Simulation summary

DFT (LDA) predicts that Sc₂N (space group No. 186) has a volume of the unit cell of 91.04 Å³, a number of formula units Z of 2 and a volume per atom of 15.17 Å³.

DFT (r2SCAN) gives SnAu₃ (space group No. 139) a conventional cell volume of 152.1 Å³ and a number of formula units Z of 2.

PET-MAD-S 1.6+D3(BJ) (machine-learned potential) gives Ga3AlN2P2 (space group Cm) a volume of the unit cell (16 atoms) of 241.6 Å³.

DFT (LDA) predicts that Y₃MgO (space group No. 221) has a conventional cell volume (5 atoms) of 104.9 Å³.

PET-OMAD-S (machine-learned potential) gives InAu₄Sc₂Mg (space group No. 166) a cell volume (hexagonal axes) of 439.1 Å³, a number of formula units Z of 3 and a volume per atom of 18.30 Å³.

DFT (r2SCAN) predicts that Yb3Al2Si3O12 (space group Ia-3d) has a volume of the conventional unit cell (Z = 8) of 1690 Å³ and a volume per atom of 10.56 Å³.

r²SCAN+rVV10 predicts that Sn₂As₂Te₅ (space group No. 164) has a unit cell volume (9 atoms) of 265.1 Å³.

MACE-MPA-0 (machine-learned potential) gives GaInSbAs (space group No. 160) a cell volume (hexagonal axes) of 362.2 Å³ and a number of formula units Z of 3.

PET-MAD-S 1.6+D3(BJ) (machine-learned potential) predicts that SiF4 (space group C2/c) has a cell volume V (20 atoms) of 283.0 Å³.

BLYP predicts that antiperovskite Ba3SnO (space group Pm-3m) has a unit cell volume (5 atoms) of 174.1 Å³.

r²SCAN+rVV10 gives ilmenite AgSbO₃ a cell volume (hexagonal axes) of 408.3 Å³ and a number of atoms in the cell of 30.

r²SCAN+U+rVV10 gives LiTlFe2I8 (space group C2/m) a unit-cell volume of 947.0 Å³ and a number of atoms in the cell of 24.

PET-OMat-S (machine-learned potential) gives Cd₃SSeTe (space group No. 156) a volume of the conventional unit cell of 183.8 Å³ and a number of atoms in the cell of 6.

DFT (r2SCAN) predicts that MoBa₃S₆ (space group No. 1) has a unit cell volume (Z = 8) of 2266 Å³.

PBE+D3(BJ) predicts that In4Se3S (space group P3m1) has a unit cell volume of 227.5 Å³ and a number of formula units Z of 1.

SevenNet-l3i5 (machine-learned potential) predicts that Co₂Ru (space group No. 164) (remark: not the ground state) has a volume of the conventional unit cell (3 atoms) of 36.19 Å³.

DFT-PBEsol gives Mn₂LaSi₂N (space group No. 65) a volume of the conventional unit cell of 166.2 Å³ and a number of atoms in the cell of 12.

DFT (r2SCAN) predicts that SnCuGdSe₃ (space group No. 63) has a cell volume V (Z = 4) of 579.8 Å³.

hybrid DFT (HSE06) gives Al₃InP₂Sb₂ (space group No. 156) a unit cell volume of 208.4 Å³, a number of formula units Z of 1 and a volume per atom of 26.05 Å³.

DFT (LDA) gives AlNaSbH (space group No. 186) a unit-cell volume of 169.0 Å³, a number of formula units Z of 2 and a volume per atom of 21.13 Å³.

rVV10 predicts that PtZrSe₂Te₂ (space group No. 8) has a unit cell volume (12 atoms) of 318.4 Å³.

DFT (r2SCAN) gives zircon VGdO₄ a conventional cell volume of 330.0 Å³ and a number of atoms in the cell of 24.

PET-MAD-S 1.6 (machine-learned potential) gives α-RbC₂N₃ a unit-cell volume (24 atoms) of 431.5 Å³.

SCAN predicts that gamma-AlLiO₂ has a unit cell volume (16 atoms) of 165.4 Å³ and a volume per atom of 10.34 Å³.

DFT (r2SCAN) predicts that NaTl6 (space group P-6m2) has a unit cell volume of 217.4 Å³ and a number of atoms in the cell of 7.

DFT (r2SCAN) gives In₃Cu₃Pd₂ (space group No. 189) a unit-cell volume of 132.9 Å³, a number of formula units Z of 1 and a volume per atom of 16.61 Å³.

r²SCAN+U+rVV10 predicts that Fe₂O₃ (space group No. 15) has a cell volume (Z = 8) of 438.8 Å³.

DFT (r2SCAN) predicts that PrTa3O9 (space group P21/m) has a unit cell volume of 315.1 Å³ and a number of atoms in the cell of 26.

HSE06+D3 gives chalcopyrite CdSiAs₂ a cell volume V of 367.8 Å³ and a number of formula units Z of 4.

r²SCAN+D3(BJ) predicts that BiSc₂SbSe₄Te₂ (space group No. 8) has a cell volume V (Z = 2) of 555.7 Å³.

DFT-PBEsol gives AuAg₂RbSe₂ (space group No. 12) a unit cell volume (12 atoms) of 350.6 Å³.

optB86b-vdW predicts that SnPdS₄ (space group No. 12) has a unit cell volume (Z = 2) of 245.9 Å³.